Calculated properties

According to r2SCAN, MgGeAs2 (space group I-42d) (at T = 300 K) has a median free path (heat carriers) of 170 nm, a median speed (heat carriers) of 2.5 km/s and a median lifetime (heat carriers) of 65 ps.

According to r2SCAN+U, Rb2CrF5 (space group Pnma) (at T = 300 K) has a median free path (heat carriers) of 6.1 nm, a median speed (heat carriers) of 2.0 km/s and a median lifetime (heat carriers) of 3.0 ps.

At the r2SCAN level, Zn2PN3 (space group Cmc21) (at 600 K) shows a median free path (heat carriers) of 120 nm, a median speed (heat carriers) of 4.0 km/s and a median lifetime (heat carriers) of 25 ps.

At the r2SCAN+U level, MnAs2O6 (space group P-31m) (at T = 600 K) shows a median free path (heat carriers) of 13 nm, a median speed (heat carriers) of 3.6 km/s and a median lifetime (heat carriers) of 3.8 ps.

According to r2SCAN, AgCuGa2O4 (space group P-6m2) (at 600 K) has a median free path (heat carriers) of 24 nm, a median speed (heat carriers) of 3.6 km/s and a median lifetime (heat carriers) of 6.7 ps.

According to r2SCAN+rVV10, CuMn2InSe4 (space group I-42m) (at T = 300 K) has a median free path (heat carriers) of 100 nm, a median speed (heat carriers) of 1.9 km/s and a median lifetime (heat carriers) of 49 ps.

At the r2SCAN level, ZnSiF6 (space group R-3) (at T = 600 K) shows a median free path (heat carriers) of 9.2 nm, a median speed (heat carriers) of 3.3 km/s and a median lifetime (heat carriers) of 2.5 ps.

At the r2SCAN+rVV10 level, spinel Y2CdS4 (space group Fd-3m) (at 300 K) shows a median free path (heat carriers) of 130 nm, a median speed (heat carriers) of 2.3 km/s and a median lifetime (heat carriers) of 56 ps.

At the r2SCAN level, LaZnSbO (space group P4/nmm) (at 600 K) shows a median free path (heat carriers) of 6.1 nm, a median speed (heat carriers) of 2.1 km/s and a median lifetime (heat carriers) of 3.3 ps.

At the r2SCAN level, Rb2Ti(IO3)6 (space group R-3) (at T = 600 K) shows a median free path (heat carriers) of 5.5 nm, a median speed (heat carriers) of 1.9 km/s and a median lifetime (heat carriers) of 2.8 ps.

According to r2SCAN+U, ZnCoSnO4 (space group Imma) (at T = 300 K) has a median free path (heat carriers) of 170 nm, a median speed (heat carriers) of 3.3 km/s and a median lifetime (heat carriers) of 46 ps.

According to r2SCAN+U, BaNi2V2O8 (space group R-3) (at T = 300 K) has a median free path (heat carriers) of 20 nm, a median speed (heat carriers) of 2.6 km/s and a median lifetime (heat carriers) of 7.1 ps.